{"formula": "LiBa4B3N6", "sg": "R3m, no. 160", "xc": "r2SCAN", "unit cell volume (hexagonal axes, Z = 3) [Å³]": 738.8, "volume per atom [Å³]": 17.59}
{"formula": "CsKCa2Bi2", "sg": "P4mm, no. 99", "xc": "HSE06", "unit cell volume [Å³]": 262.2, "number of atoms in the cell": 6}
{"formula": "Cu2AlGaO4", "sg": "R-3m, no. 166", "xc": "HSE12s", "unit cell volume (hexagonal axes, 24 atoms) [Å³]": 248.0, "volume per atom [Å³]": 10.33}
{"formula": "BaCu", "sg": "R-3m, no. 166", "xc": "vdW-DF2", "unit cell volume (hexagonal axes, 12 atoms) [Å³]": 447.3}
{"formula": "LiFeF4", "sg": "Cmmm", "xc": "HSE06", "unit cell volume (12 atoms) [Å³]": 133.0}
{"formula": "CuPt-ordered InGaSb2", "sg": "R3m, no. 160", "xc": "PET-MAD-S 1.6 (machine-learned potential)", "unit cell volume (hexagonal axes) [Å³]": 384.0, "number of atoms in the cell": 12, "volume per atom [Å³]": 32.00}
{"formula": "HfTi2N", "sg": "Cmmm, no. 65", "xc": "BEEF-vdW", "unit cell volume [Å³]": 119.5, "number of atoms in the cell": 8}
{"formula": "Hf4Al3Ge5", "sg": "Pmm2, no. 25", "xc": "r2SCAN", "unit cell volume (12 atoms) [Å³]": 212.0}